Simulation summary

We ran MACE-MPA-0 (machine-learned potential) on CuInTe2 (I-42d) and found that its unit-cell volume is 501.1 Å³, its number of formula units Z is 4 and its volume per atom is 31.32 Å³. We ran r2SCAN meta-GGA on Co$_{3}$Ir$_{3}$Mo$_{2}$ (No. 6) and found that its unit cell volume (Z = 1) is 105.7 Å³. When LuInGa2O6 (P-3m1) is calculated with DFT (PBEsol), the unit cell volume (Z = 1) is 116.4 Å³. We ran r2SCAN meta-GGA on Zn$_{2}$As$_{2}$O$_{7}$ (No. 43) and found that its unit-cell volume is 1075 Å³ and its number of formula units Z is 8. When CrRb$_{3}$Se$_{4}$ (No. 217) is calculated with SevenNet-l3i5 (machine-learned potential), the cell volume (16 atoms) is 582.7 Å³. We ran r2SCAN meta-GGA on V$_{7}$Ge (No. 139) and found that its volume of the unit cell is 216.0 Å³ and its number of formula units Z is 2. We ran HSE06 hybrid DFT on cubic perovskite BeRbF$_{3}$ and found that its cell volume V (5 atoms) is 55.50 Å³. When double perovskite WZnBa$_{2}$O$_{6}$ is calculated with r2SCAN0, the unit cell volume is 528.4 Å³ and the number of atoms in the cell is 40. We ran DFT-LDA on Cd$_{5}$S$_{4}$Te (No. 87) and found that its volume of the conventional unit cell is 419.1 Å³, its number of formula units Z is 2 and its volume per atom is 20.95 Å³. When SiCoGe (No. 62) is calculated with DFT (PBEsol), the unit cell volume (Z = 4) is 166.0 Å³ and the volume per atom is 13.83 Å³. When Cu$_{2}$Rb$_{2}$Cs$_{2}$PAs (No. 6) is calculated with PET-OMat-S (machine-learned potential), the unit-cell volume is 265.1 Å³ and the number of formula units Z is 1. When AlW (No. 123) is calculated with PET-OMat-S (machine-learned potential), the unit cell volume (2 atoms) is 31.08 Å³. We ran DFT (PBEsol) on PdAg$_{2}$Ba (No. 63) and found that its unit cell volume (16 atoms) is 380.6 Å³. When Cu3Au-type MgPt$_{3}$ is calculated with r2SCAN-L, the unit cell volume (Z = 1) is 62.08 Å³. When AgPdTi$_{4}$ (No. 65) is calculated with r2SCAN+SOC, the unit cell volume is 198.2 Å³ and the number of formula units Z is 2. We ran DFT (PBEsol) on Rh5Pb3 (Cmmm) and found that its volume of the unit cell is 269.3 Å³, its number of atoms in the cell is 16 and its volume per atom is 16.83 Å³.